DFT results

* Cr1 N2 Ta1 (Cm): HSE03 (remark: not the ground state) magnetic moment per formula unit 3.33 μB
* Ti3H5O (P-3m1): DFT-r2SCAN magnetic moment per formula unit 0.00 μB
* As2 Br4 Hg4 Zn1 (I$\bar{4}$): r²SCAN+rVV10 magnetic moment per formula unit 0.00 μB
* Ga2 Mg4 Sr1 (Cmmm): DFT-r2SCAN magnetic moment per formula unit 0.00 μB